Calculated properties

TiO2(100) [P4_2/mnm] with a Bi2Se3O10(11-1) [C2/c] overlayer
functional: r²SCAN+rVV10
shortest interfacial contact distance: 2.02 Å

AlGaN2(100) [Pmc2_1] [wurtzite (11-20)] with a CoSi2(110) [Fm-3m] overlayer
functional: r²SCAN+rVV10
shortest interfacial contact distance: 1.80 Å
dipole-induced potential shift at the interface: 1.13 eV

ZnPtF6(01-12) [R-3] with a Pd3Sn(111) [Pm-3m] overlayer
functional: r²SCAN+rVV10
shortest interfacial contact distance: 2.31 Å
dipole-induced potential shift at the interface: -1.77 eV

LiCl(100) [Fm-3m] with a La(0001) [P6_3/mmc] overlayer
functional: r²SCAN+rVV10
shortest interfacial contact distance: 3.07 Å
dipole-induced potential shift at the interface: 1.73 eV

NbAs(001) [I4_1md] with a Nb3Au(100) [Pm-3n] overlayer
functional: r²SCAN+rVV10
shortest interfacial contact distance: 2.57 Å

CdSe(110) [F-43m] with a MoSi2(101) [I4/mmm] overlayer
functional: r²SCAN+rVV10
shortest interfacial contact distance: 2.28 Å
dipole-induced potential shift at the interface: 0.70 eV

ZrGeTe4(010) [Cmc2_1] with a Ta(110) [Im-3m] overlayer
functional: r²SCAN+rVV10
shortest interfacial contact distance: 2.73 Å
dipole-induced potential shift at the interface: 0.683 eV

F-43m GaP(100) on P-4m2 AlInAs2(001) [zincblende (100)]
functional: r²SCAN+rVV10
shortest interfacial contact distance: 2.36 Å

Ba3P14(011) [P2_1/c] with a Nb4AlC3(0001) [P6_3/mmc] overlayer
functional: r²SCAN+rVV10
shortest interfacial contact distance: 2.45 Å
dipole-induced potential shift at the interface: 0.59 eV

Si3N4(10-10) [P31c] with a Rh(110) [Fm-3m] overlayer
functional: r²SCAN+rVV10
shortest interfacial contact distance: 2.06 Å
dipole-induced potential shift at the interface: -1.39 eV

Bi2Te3(0001) [R-3m] with a LaSn3(111) [Pm-3m] overlayer
functional: r²SCAN+rVV10
shortest interfacial contact distance: 3.30 Å

SnSe2(0001) [P-3m1] with a TaAs2(100) [C2/m] overlayer
functional: r²SCAN+rVV10
shortest interfacial contact distance: 2.50 Å
dipole-induced potential shift at the interface: -0.33 eV

SiO2(101) [I-42d] with a ScPd3(111) [Pm-3m] overlayer
functional: r²SCAN+rVV10
shortest interfacial contact distance: 1.96 Å

BPO4(100) [I-4] with a LaSe(100) [Fm-3m] overlayer
functional: r²SCAN+rVV10
shortest interfacial contact distance: 2.36 Å
dipole-induced potential shift at the interface: -2.55 eV

ZnS(110) [F-43m] with a TiAl3(112) [I4/mmm] overlayer
functional: r²SCAN+rVV10
shortest interfacial contact distance: 2.42 Å
dipole-induced potential shift at the interface: -0.303 eV

Ta5B6(010) [Cmmm] with an Al(100) [Fm-3m] overlayer
functional: r²SCAN+rVV10
shortest interfacial contact distance: 2.08 Å

Al2O3(100) [C2/m] with a ThN(100) [Fm-3m] overlayer
functional: r²SCAN+rVV10
shortest interfacial contact distance: 1.96 Å
dipole-induced potential shift at the interface: 0.11 eV

I41md NbAs(001) on I-42m Zr3GeO8(001)
functional: r²SCAN+rVV10
shortest interfacial contact distance: 2.20 Å

ThS2(100) [Pnma] with a BaAu2P4(001) [Fddd] overlayer
functional: r²SCAN+rVV10
shortest interfacial contact distance: 2.13 Å

CoCr2O4(100) [Fd-3m] with a GeTe(100) [Fm-3m] overlayer
functional: r²SCAN+rVV10
shortest interfacial contact distance: 1.84 Å
dipole-induced potential shift at the interface: -0.82 eV

C(100) [Fd-3m] with a Ti2AlC(0001) [P6_3/mmc] overlayer, fit 2
functional: r²SCAN+rVV10
shortest interfacial contact distance: 2.20 Å
dipole-induced potential shift at the interface: -0.398 eV

Fm-3m TiN(100) on 6H SiC(10-10)
functional: r²SCAN+rVV10
shortest interfacial contact distance: 1.76 Å
dipole-induced potential shift at the interface: -2.04 eV

GeF2(011) [P2_12_12_1] with a VB(010) [Cmcm] overlayer
functional: r²SCAN+rVV10
shortest interfacial contact distance: 1.84 Å
dipole-induced potential shift at the interface: -0.67 eV

MgSiN2(100) [Pna2_1] with a Mg(0001) [P6_3/mmc] overlayer
functional: r²SCAN+rVV10
shortest interfacial contact distance: 2.01 Å
dipole-induced potential shift at the interface: 0.0857 eV

Ag2BaGeS4(001) [I-42m] with a W(100) [Pm-3n] overlayer
functional: r²SCAN+rVV10
shortest interfacial contact distance: 2.36 Å
dipole-induced potential shift at the interface: 0.942 eV

P63/mmc Mg(0001) on P-4m2 AlInP2(112) [zincblende (110)]
functional: r²SCAN+rVV10
shortest interfacial contact distance: 2.57 Å
dipole-induced potential shift at the interface: -0.672 eV

Fm-3m HfB12(100) on P63mc ZnO(10-10)
functional: r²SCAN+rVV10
shortest interfacial contact distance: 1.48 Å
dipole-induced potential shift at the interface: -0.20 eV

BP(100) [F-43m] with a SrTiN2(001) [P4/nmm] overlayer
functional: r²SCAN+rVV10
shortest interfacial contact distance: 1.41 Å
dipole-induced potential shift at the interface: -2.71 eV

ZrO2(111) [Fm-3m] with a Nb5Se4(110) [I4/m] overlayer, fit 3
functional: r²SCAN+rVV10
shortest interfacial contact distance: 2.21 Å
dipole-induced potential shift at the interface: 0.116 eV

ZnSe(110) [F-43m] with a SiO2(100) [P4_12_12] overlayer
functional: r²SCAN+rVV10
shortest interfacial contact distance: 1.84 Å

I4/mmm Pt2Si(101) on Pnma MoO3(100)
functional: r²SCAN+rVV10
shortest interfacial contact distance: 1.67 Å
dipole-induced potential shift at the interface: -1.48 eV

SnS(100) [Pnma] with a Dy(0001) [P6_3/mmc] overlayer
functional: r²SCAN+rVV10
shortest interfacial contact distance: 2.57 Å
dipole-induced potential shift at the interface: -0.59 eV